Calculated properties

compound; space group; method; result
lanthanum dysprosium oxide (LaDyO₃); Pnma; r²SCAN; "unit-cell volume 305.2 Å³; number of formula units Z 4"
C₉H₁₈N₂O₃S; P-1; r2SCAN+rVV10; "unit cell volume 559.7 Å³; number of formula units Z 2; volume per atom 8.480 Å³"